Calculated properties

HSE predicts that ZrNbC2 (zirconium niobium carbide) (R3m) has a frequency of the lowest Γ-point optical mode (negative values denote imaginary frequencies) of 153.8 cm⁻¹.